Calculated properties

fluorite-type CoSi2
functional: HISS
conventional cell volume: 146.1 Å³
number of atoms in the cell: 12